Calculations on C$_7$H$_7$NO$_2$ (space group #4) with r2SCAN+rVV10 yield an electron density of states mass of 5.0 m_e, an effective density of conduction states at 300 K of 2.8e+20 per cm³, a distance to the next conduction band of 0.00 eV, a hole mass of 4.1 m_e, a hole density of states mass of 11 m_e and an effective density of valence states at 300 K of 9e+20 per cm³. Calculations on O vacancy in Hf(HPO4)2·H2O (space group P21/c) (site 4e at 0.27 0.72 0.77, in the growth that favours it most) with r2SCAN+rVV10 with HSE06 band edges (remark: further charges may be stable; From another starting structure this defect rearranged the whole cell, so a lower form exists, its energies are upper limits, and its levels may be wrong) yield a formation energy with Fermi level at valence band top (charge 0) of 1.58 eV. Calculations on AlPdTe$_2$ (space group #160) with r2SCAN+rVV10 yield a states at the Fermi level per eV per atom of its element (Pd 4d) of 0.29, a states at the Fermi level per eV per atom of its element (Al 3p) of 0.055, a states at the Fermi level per eV per atom of its element (Te 5s) of 0.010 and a states at the Fermi level per eV per atom of its element (Te 5p) of 0.60. With HSE06, we obtain for C12H11NO2S (space group P-1) a theoretical least direct gap of 3.23 eV and a theoretical band gap with spin-orbit coupling of 3.16 eV. Calculations on Ir$_5$SrZn$_7$ (space group #44) with r2SCAN yield a plasma frequency of 2.61 eV, a rms Fermi velocity of 3.01 ×10⁵ m/s, a resistivity times mean free path of 25.3 ×10⁻¹⁶ Ω m², a lowest plasma frequency of 1.90 eV, a highest plasma frequency of 3.54 eV and a resistivity times mean free path along best axis of 15.9 ×10⁻¹⁶ Ω m². With r2SCAN, we obtain for AgCa$_2$Mg (space group #123) a wavelength (dip in reflectance) of 490 nm and a reflectance (dip in reflectance) of 53 %. Calculations on F on Se's site in Zn2SnSe4 (space group I-4) with r2SCAN+rVV10 with HSE06 band edges yield a zero phonon line (hole capture at charge 0) of 0.94 eV, a relaxation energy (hole capture at charge 0) of 0.67 eV, a mean phonon energy (hole capture at charge 0) of 11 meV, a lower bound on the Huang Rhys factor (hole capture at charge 0) of 59.2 and a classical barrier to nonradiative capture (hole capture at charge 0) of 0.03 eV. Calculations on Cu$_4$InMn (space group #186) with r2SCAN yield a volume of 13.7 Å³ per atom. Calculations on W substituting for Lu (site 2 of 2) in Lu2SiO5 (space group P21/c) (1 in 8) with r2SCAN yield a net spin moment of the cell of 3 μB. Calculations on the Gd$_2$O$_4$Zn(001) surface (space group #12) (outermost layer O, subsurface Gd) with r2SCAN yield a moment within spheres of topmost atoms (Gd) of 6.84 μB. With r2SCAN+rVV10, we obtain for CsNaS$_3$Ti (space group #15) a density of 3.18 g/cm³. Calculations on Ca$_2$NiO$_4$ (space group #139) with r2SCAN+U yield a log moment slope with log volume of 3.00 and a hydrostatic bulk modulus of 134 GPa. With r2SCAN shifted to the HSE06 gap, we obtain for Hf3Ni4Bi2Sb2 (space group I-42m) a refractive index at long wavelengths of 4.27, an electronic permittivity of 18.2, a refractive index at 589 nm of 5.44, a birefringence at long wavelengths of 0.003, a birefringence at 589 nm of 0.015 and an onset of direct absorption at 1 per μm of 1.33 eV. Calculations on a Cu(111) coating on Ta$_2$C(01$\bar{1}$1) (anti-CdI2 type) with r2SCAN+rVV10 yield a work of separation of 3.29 J/m², a work of adhesion (at most twice the metal's surface energy) of 3.29 J/m², a contact angle of 39 degrees and a spacing of 2.10 Å. With r2SCAN, we obtain for RbNa2Ge17 (space group Fd-3m) a states at the Fermi level per eV per atom of its element (Ge 4s) of 0.11 and a states at the Fermi level per eV per atom of its element (Ge 4p) of 0.23. With r2SCAN, we obtain for InNbNi$_2$ (space group #123) a formation energy of -0.14 eV per atom.